{"compound": "tetragonal Cu(BF4)F", "space_group": "P4/n", "method": "r2SCAN+U", "distance between the nearest boron and fluorine atoms [Å]": 1.40, "distance between the nearest copper and fluorine atoms [Å]": 1.87}
{"compound": "orthorhombic Cd4TeSe3", "space_group": "Pmm2", "method": "r2SCAN", "remark": "signs depend on the cell's orientation", "nonlinear optical coefficient d32 [pm/V]": -41.9, "nonlinear optical coefficient d31 [pm/V]": 41.7, "nonlinear optical coefficient d33 [pm/V]": -0.45}
{"compound": "monoclinic C8H12CuN4O6V2", "space_group": "P2_1/c", "method": "r2SCAN+rVV10 shifted to the HSE06 gap", "index of refraction for a-polarized light (589 nm)": 1.82, "nb(589 nm)": 1.85, "RI (λ = 589 nm, ⊥ ab plane)": 1.95}
{"compound": "rhombohedral Cu4Zn3Ga", "space_group": "R-3m", "method": "r2SCAN", "total magnetic moment per atom [μB per atom]": 0.00}
{"compound": "orthorhombic BaSrMgSbP", "space_group": "Cmc2_1", "method": "r2SCAN+rVV10", "formation energy from the elements [eV atom⁻¹]": -1.20}
{"compound": "monoclinic SrCa4Se5", "space_group": "C2/m", "method": "r2SCAN+rVV10", "Sr root mean square displacement (1D RMSD) at 0 K [Å]": 0.042, "Ca root mean square displacement (1D RMSD) at 0 K [Å]": 0.052, "Se root mean square displacement (1D RMSD) at 0 K [Å]": 0.043}
{"compound": "orthorhombic LaNiAl2", "space_group": "Cmcm", "method": "r2SCAN", "electron occupation of the 5d subshell per lanthanum atom": 2.3, "centre of gravity of the occupied La 5d states with respect to the Fermi energy [eV]": -1.93, "electron occupation of the 4f subshell per lanthanum atom": 0.2, "centre of gravity of the occupied La 4f states with respect to the Fermi energy [eV]": -1.43, "electron occupation of the 3d subshell per nickel atom": 8.9, "centre of gravity of the occupied Ni 3d states with respect to the Fermi energy [eV]": -2.08}
{"compound": "(NH4)2CrF5·6H2O", "space_group": "P-3c1", "method": "r2SCAN+U+rVV10", "total magnetic moment per atom [μB per atom]": 0.09}
{"compound": "R-3m AgScO2(0001) on a R-3 MgPSe3(0001) substrate", "method": "r2SCAN+rVV10 with HSE06 band edges", "valence band lineup (AgScO2 measured from MgPSe3) [eV]": 2.02, "conduction band lineup (AgScO2 measured from MgPSe3) [eV]": 2.54}
{"compound": "cubic W2CuSn", "space_group": "F-43m", "method": "r2SCAN", "crystallographic density Dx [g/cm3]": 14.21, "E_hull (compound itself excluded from the hull) [meV per atom]": 566, "atomisation energy per atom [eV atom⁻¹]": 5.21, "density of states at the Fermi level [per eV per atom]": 0.65}
{"compound": "C10H7BrN2O2", "space_group": "P-1", "method": "r2SCAN+rVV10", "bulk-to-shear modulus ratio": 2.67, "P-wave velocity VP [km s⁻¹]": 3.10, "transverse speed of sound [km s⁻¹]": 1.55, "mean sound speed [km s⁻¹]": 1.74, "Debye temperature [K]": 236, "κ_min [W/mK]": 0.72}
{"compound": "Sm-type Y", "space_group": "R-3m", "method": "r2SCAN", "unscreened Drude ħω_p [eV]": 2.67, "minimum principal-axis bare plasma energy ħω_p,min [eV]": 1.45, "energy of the lowest plasmon mode [eV]": 11.91, "−ε1/ε2 at 633 nm": 0.11, "opaque-surface solar absorptance α_sol [%]": 45, "daylight transmittance of a 10 nm film [%]": 27}
{"compound": "tetragonal Ti5Fe4Cu", "space_group": "P4/mmm", "method": "r2SCAN", "mean ε2 over 800–2500 nm (interband only, no Drude term)": 31}
{"compound": "monoclinic Sr8Fe3N8", "space_group": "C2/m", "method": "r2SCAN", "remark": "the magnetic order is undecided", "site magnetic moment (max.) [μ_B]": 2.56, "magnetization [T]": 0.00, "absolute spin polarisation at the Fermi level [%]": 0.00, "energy gain of the FM state over the most stable alternative spin configuration [meV per magnetic atom]": -5.3}
{"compound": "TaPtSSe3", "space_group": "P3m1", "method": "HSE06+D3(BJ)", "formation energy from the elements [eV atom⁻¹]": -0.71}
{"compound": "monoclinic TlCuBr5", "space_group": "C2/c", "method": "r2SCAN+U+rVV10", "electron occupation of the 6s subshell per thallium atom": 1.2, "VBM-referenced center of mass of the occupied Tl 6s partial DOS [eV]": -5.89, "electron occupation of the 6p subshell per thallium atom": 1.4, "electron occupation of the 3d subshell per copper atom": 9.5, "VBM-referenced center of mass of the occupied Cu 3d partial DOS [eV]": -3.32, "electron occupation of the 4p subshell per bromine atom": 5.3}
{"compound": "monoclinic Sr2BiInO6", "space_group": "P2_1/c", "system": "at 600 K", "method": "r2SCAN", "cubic anharmonic force as a percentage of the harmonic force at classical thermal displacements": 24, "100 × τ_4ph⁻¹/τ_total⁻¹ for heat-carrying modes": 16, "tunnelling contribution as a percentage of thermal conductivity": 30}
{"compound": "tetragonal Ca2IrPt3Ge4", "space_group": "P-4m2", "method": "r2SCAN", "ratio of absorption cross-section to particle volume for a small sphere suspended in water at wavelengths of 400 to 700 nm [μm²/μm³]": 25, "ratio of absorption cross-section to particle volume for a small sphere suspended in water at wavelengths of 700 to 1350 nm [μm²/μm³]": 5.1}
{"compound": "orthorhombic ZrPtGe", "space_group": "Pnma", "method": "r2SCAN", "total DOS at the Fermi energy calculated with SOC [per eV per atom]": 0.07}
{"compound": "tetragonal La2MnAgAs2O2", "space_group": "P-4m2", "system": "neutral missing La atom (v(La)), La-rich", "method": "r2SCAN", "defect formation energy (no ionic relaxation) [eV]": 10.07, "change in net magnetic moment [μ_B]": -3}
{"compound": "cubic Ba12Au6Al", "space_group": "Im-3", "method": "r2SCAN", "computed Eg^SOC [eV]": 0.00}
{"compound": "Y6In2Ga", "space_group": "P-62m", "method": "r2SCAN", "resistivity × MFP, worst axis [×10⁻¹⁶ Ω m²]": 119, "spin polarization of the current [%]": 31}
{"compound": "orthorhombic Ba2Si5N8", "space_group": "Pmn2_1", "method": "r2SCAN", "remark": "signs depend on the cell's orientation", "optical-phonon contribution to the Pockels tensor element r23 [pm/V]": 0.40, "optical-phonon contribution to the Pockels tensor element r13 [pm/V]": 0.05, "optical-phonon contribution to the Pockels tensor element r33 [pm/V]": -0.51, "optical-phonon contribution to the Pockels tensor element r42 [pm/V]": 0.01, "optical-phonon contribution to the Pockels tensor element r51 [pm/V]": -0.23}
{"compound": "trigonal Zr3Ir2", "space_group": "P-3m1", "method": "r2SCAN", "resistivity × MFP, worst axis [×10⁻¹⁶ Ω m²]": 15.9}